Computed values

[r2SCAN meta-GGA] In5MgPd6 in Cmmm: volume = 17.2 Å³ per atom
[r2SCAN meta-GGA] Bi2CuRb5 in R-3m: electron effective mass = 0.16 electron masses
[HSE06 + spin-orbit coupling] B1 scandium nitride: undoped Seebeck coefficient with scattering by density of states (600 K) = -362 μV/K, undoped Seebeck coefficient with scattering by density of states (900 K) = -264 μV/K
[r2SCAN meta-GGA] AlTa8Zn in P4/mmm: volume = 17.3 Å³ per atom
[HSE06 hybrid DFT] GeSr4Te2 in I-42d: theoretical least direct gap = 1.59 eV, theoretical band gap with spin-orbit coupling = 1.47 eV
[HSE06 + spin-orbit coupling] Bi2Se7Sn4 in C2/m: undoped carriers of each sign (300 K) = 2.8e+19 per cm³, undoped carriers of each sign (600 K) = 9.2e+19 per cm³, undoped carriers of each sign (900 K) = 1.8e+20 per cm³
[r2SCAN meta-GGA] BaO6PuSc in P-31c: effective density of valence states at 300 K = 7.6e+19 per cm³, distance to the next valence band of its spin = 0.09 eV, distance to the valence top of the other spin = 0.14 eV
[r2SCAN meta-GGA] Ir2Te3 in Pbcn: volume = 22.5 Å³ per atom
[HSE06 + spin-orbit coupling] LiMgO4V in Cmcm, p-type carriers: highest power factor over relaxation time (300 K) = 13 ×10¹⁰ W/(m K² s), highest power factor over relaxation time (600 K) = 34 ×10¹⁰ W/(m K² s), highest power factor over relaxation time (900 K) = 49 ×10¹⁰ W/(m K² s)
[HSE06 hybrid DFT] Pt2AgCu5 in I4/mmm: formation energy = -0.12 eV per atom
[r2SCAN+U] Ba4Mn2PtO10 in Cmce: bulk over shear modulus = 2.06, longitudinal sound speed = 5.04 km/s, transverse sound speed = 2.74 km/s, mean sound speed = 3.06 km/s, Debye temperature = 373 K, minimum lattice thermal conductivity = 0.99 W/(m K)
[GGA-PBEsol] AlSbTeZn in R3m: lowest optical phonon at the zone centre (negative if imaginary) = 43.48 cm⁻¹
[r2SCAN meta-GGA] Y6Fe2Sn in Immm: electrons per atom (filled shells, Y 4d) = 2.1, band centre from the Fermi level (filled shells, Y 4d) = -1.43 eV, electrons per atom (filled shells, Fe 3d) = 6.8, band centre from the Fermi level (filled shells, Fe 3d) = -2.23 eV, electrons per atom (filled shells, Sn 5s) = 1.4, band centre from the Fermi level (filled shells, Sn 5s) = -7.63 eV
[r2SCAN+U] BaNd2NiO5 in Immm, at 300 K: median free path (heat carriers) = 4.2 nm, median speed (heat carriers) = 2.5 km/s, median lifetime (heat carriers) = 1.8 ps
[r2SCAN meta-GGA] FeGa12Tb4 in Im-3m, (110) face, Tb2Ga2-terminated, with 2 Ga beneath and, on the other side, terminated by 2 Ga, with 2 Ga and Tb2FeGa2 beneath: mean surface energy = 1.30 J/m², mean tensile surface stress averaged over directions = 0.7 N/m
[r2SCAN meta-GGA] NaOCN in R3m: magnetic moment = 0.00 μB per atom